DFT-HSE06 predicts that NiLi3OF3 [P4/mmm, #123] has a sizes of the largest moments within atomic spheres (Ni) of 1.69 μB. DFT-HSE06 predicts that BeCoRb2H6 [P-3m1, #164] has a sizes of the largest moments within atomic spheres (Co) of 0.85 μB. DFT-HSE06 predicts that Mn2NaSb3O6 [C2/m, #12] has a sizes of the largest moments within atomic spheres (Mn) of 4.21 μB. DFT-HSE06 predicts that Tl2ZnMnBr6 [I4] has a sizes of the largest moments within atomic spheres (Mn) of 4.47 μB.